First-principles data

| formula | space group | functional | ε_2^inter(3 eV) | ε_2^inter(5 eV) |
|---|---|---|---|---|
| Zr4Cu3P8 | P-4m2, tetragonal | r2SCAN | 16 | 11 |
| La3Mg4In4 | Immm, orthorhombic | r2SCAN | 9.0 | 4.7 |